Computed values

We ran r2SCAN+rVV10 on F2H6N3P (space group R32) and found that its net magnetic moment is 0.00 μB/formula unit.
When the scandium iron silicide ScFe4Si2 (space group Pnnm) is calculated with r²SCAN, the net magnetic moment is 0.00 μB/formula unit.